SnCdTe2 [R-3m]; PET-MAD-S 1.6 (machine-learned potential); conventional cell volume (hexagonal axes, Z = 3): 362.6 Å³
BiNbSe4 [Cmmm, orthorhombic]; PET-OMat-S (machine-learned potential); conventional cell volume: 345.6 Å³; number of formula units Z: 2